Computed values

Crystal & Space group & System & Method & Result \\
\hline
GeSiC2 & P-6m2 & -1% uniaxial strain along [11-20] & PBEsol on HSE06 bands + spin-orbit coupling & one-third of the trace of the electron mobility tensor at 300 K 160.5 cm2/V·s; electron mobility along the stress direction at 300 K 221.9 cm2/V·s; average μ$_{e}$ perpendicular to the stress direction at T = 300 K 129.8 cm2/V·s; directionally averaged hole mobility at 300 K 62.67 cm2/V·s; μ$_{h}$ along the stress axis at 300 K 87.79 cm2/V·s; μ$_{p}$ (⊥ stress, avg., 300 K) 50.11 cm2/V·s \\
Li$_{2}$NaRbTe$_{2}$ & P4mm, No. 99 & - & PBEsol on HSE06 bands + spin-orbit coupling & one-third of the trace of the electron mobility tensor at 300 K 83.68 cm2/V·s; ab-plane electron mobility μ$_{e}$ at T = 300 K 89.62 cm2/V·s; μ$_{e}$ along c at 300 K 71.81 cm2/V·s \\